Simulation summary

## Au1 Ca1 F5 (space group P1̄)
r2SCAN results
total spin moment: 0.00 μB per formula unit

## Ca2 O6 Ru1 Ti1 (space group P4/mmm)
r2SCAN+rVV10 results
remark: doubtful; another spin order may be lower
total spin moment: 2.02 μB per formula unit

## Cr4 In1 Mn1 S8 (space group F4̄3m)
r2SCAN results
total spin moment: 7.7 μB per formula unit

## CsCrBr2Cl2 (space group C2/c)
PBE results
total spin moment: 3.0 μB per formula unit

## CBTSe (space group I222)
r2SCAN results
total spin moment: 0.00 μB per formula unit

## Gd4N2Se3 (space group C2/m)
PBE results
total spin moment: 0.00 μB per formula unit

## Ba2 O7 U2 (space group Imma)
r2SCAN results
remark: the magnetic order is undecided
total spin moment: 0.00 μB per formula unit

## Pt3 Se4 (space group R3̄m)
r2SCAN+D4 results
total spin moment: 0.00 μB per formula unit

## Mn2ZnC (space group P63/mmc)
r2SCAN results
remark: the magnetic order is undecided
total spin moment: 0.00 μB per formula unit

## Eu2 Hg6 Zn3 (space group R3̄c)
PBE+U results
remark: another spin order may be lower
total spin moment: 14.48 μB per formula unit

## Ge1 Se4 Zn2 (space group I4̄2m)
HSE06 results
total spin moment: 0.00 μB per formula unit

## LiMnPt2 (space group I4/mmm)
r2SCAN results
total spin moment: 0.00 μB per formula unit

## Co2 Ga2 S3 Se2 (space group C2)
r2SCAN results
total spin moment: 0.00 μB per formula unit

## C2 Hf1 W1 (space group P6₃/mmc)
PBEsol results
total spin moment: 0.00 μB per formula unit

## ScNiRhGe3 (space group I4/mmm)
r2SCAN results
total spin moment: 0.00 μB per formula unit

## B4 Mn2 Nb1 (space group Immm)
LDA results
total spin moment: 3.63 μB per formula unit

## Ba5 Sr6 (space group Immm)
r2SCAN results
total spin moment: 0.16 μB per formula unit

## KBa3CuO4 (space group I4mm)
r2SCAN results
total spin moment: 0.00 μB per formula unit

## S1 Se3 W2 (space group R3m)
r2SCAN+rVV10 results
total spin moment: 0.00 μB per formula unit

## LiRuIn2 (space group Fm-3m)
PBE results
total spin moment: 0.00 μB per formula unit

## Ge2 Ir2 Sm1 (space group P4/nmm)
r2SCAN results
remark: 4f moments left out
total spin moment: 0.00 μB per formula unit

## MgZr(BO3)2 (space group R-3)
r2SCAN+rVV10 results
total spin moment: 0.00 μB per formula unit

## Nb3 Se4 (space group P6₃/m)
r2SCAN+D4 results
total spin moment: 0.00 μB per formula unit

## Fe2 La1 Si1 (space group R3̄m)
r2SCAN results
remark: other calculations of this phase find no net moment
total spin moment: 3.51 μB per formula unit